Task: estimate the DFT-r2SCAN result for Sr₃BN₃ (space group No. 123).
Answer: heat capacity at 50 K and constant volume 33.6 J/(mol K), heat capacity at 100 K and constant volume 79.8 J/(mol K), heat capacity at 200 K and constant volume 121.8 J/(mol K), heat capacity at 298 K and constant volume 139.3 J/(mol K), heat capacity at 600 K and constant volume 159.6 J/(mol K) and heat capacity at 1000 K and constant volume 168.0 J/(mol K)

Q: What does DFT-r2SCAN give for LaFe4Al8 (space group I4/mmm)?
A: The heat capacity at 50 K and constant volume is 38 J/(mol K), the heat capacity at 100 K and constant volume is 143 J/(mol K), the heat capacity at 200 K and constant volume is 254 J/(mol K), the heat capacity at 298 K and constant volume is 289 J/(mol K), the heat capacity at 600 K and constant volume is 315 J/(mol K) and the heat capacity at 1000 K and constant volume is 321 J/(mol K).